DFT results

Mobile electrons in PbAgNd (P6₃mc) was studied in r²SCAN+SOC (remark: The undoped crystal's own electrons and holes change the coefficient by 10 μV/K or more up to 10²¹ per cm³ at 300 K, up to 10²¹ at 600 K and up to 10²¹ at 900 K, and the second set's often at heavier doping and lower temperature too. Those values hang on the overlap, and on giving electrons and holes the same relaxation time. r2SCAN can close a real gap. In the DFT code and without spin-orbit coupling, HSE06 gives these bands no gap), where its Seebeck coefficient S at T = 900 K and doping concentration 1e+18 cm⁻³ equals -33 μV K⁻¹, its Seebeck coefficient S at T = 900 K and doping concentration 1e+19 cm⁻³ equals -33 μV K⁻¹, its Seebeck coefficient S at T = 900 K and doping concentration 1e+20 cm⁻³ equals -38 μV K⁻¹ and its Seebeck coefficient S at T = 900 K and doping concentration 1e+21 cm⁻³ equals -53 μV K⁻¹.

Interstitial W in YWN3 (C2/c) (in the growth that favours it most) was studied in r²SCAN with HSE06 band edges (remark: further charges may be stable), where its formation energy at the VBM for charge state 0 equals 3.33 eV.

Within HSE06 hybrid DFT, Lu₂BaAs₂ (I4/mmm) is found to have a lowest optical-branch frequency at the BZ center (negative for an imaginary mode) of 38.74 1/cm.

Within HSE06+SOC, mobile electrons in AuCl (gold monochloride) (I4₁/amd) is found to have a Seebeck coefficient S at T = 600 K and doping concentration 1e+18 cm⁻³ of -362 μV K⁻¹, a Seebeck coefficient S at T = 600 K and doping concentration 1e+19 cm⁻³ of -179 μV K⁻¹ and a Seebeck coefficient S at T = 600 K and doping concentration 1e+20 cm⁻³ of -52 μV K⁻¹.

Cr₄Na₃F₁₂ (R3̄) was studied in r²SCAN+U, where its V_zz(Na) equals 1.85 ×10²¹ V/m², its (V_xx − V_yy)/V_zz at the Na site equals 0.53, its magnitude of C_Q(Na) equals 4.65 MHz and its highest pure quadrupole resonance frequency of sodium equals 2.43 MHz.

Within r²SCAN+SOC, Sn₂CaP₂ (P6₃/mmc) is found to have a VB spin splitting of 0.00 meV, a valence-band spin-splitting strength α_v of 0.00 eV Å, a spin-splitting energy ΔE (CB) of 0.00 meV and a spin-splitting strength α in the conduction band of 0.00 eV Å.

An I substitutional on Se (next to 3 Sn) in Sn₃TaS₄Se₄ (P2/m) (on 1 of 8 sublattice sites) was studied in GAM, where its mean density of states in a window of roughly ±0.4 eV centred on E_F equals 0.275 states/eV per atom.

Within r²SCAN+rVV10, amorphous 70ZrO₂–30SiO₂ (mol%) (remark: a learned potential made the glass) is found to have a Cahill–Pohl κ_min at room temperature of 1.0 W m⁻¹ K⁻¹, a Cahill–Pohl κ_min(T → ∞) of 1.2 W m⁻¹ K⁻¹, a P-wave velocity V_P of 5.65 km s⁻¹ and a shear-wave velocity V_S of 3.03 km s⁻¹.